Within AM05, Hf₂Zr₂CN₃ (P3m1, #156) is found to have a computed band gap of 0.00 eV.

Within DFT-HSE06, SnSi7 (I-42m) (-1% biaxial strain in the (001) plane) is found to have a computed band gap of 0.91 eV.

Within DFT-HSE06, lithium lead chloride (LiPbCl₃) (R3c, #161) is found to have a computed band gap of 5.04 eV.

Within DFT-PBEsol, mercury selenide (HgSe) (P3₂21, #154) (+2.4% [11̄00] uniaxial strain, lateral dimensions fixed) is found to have a computed band gap of 0.59 eV. Measurements on unstrained HgSe (F-43m) find a band gap of 0.0 eV (zero-gap material).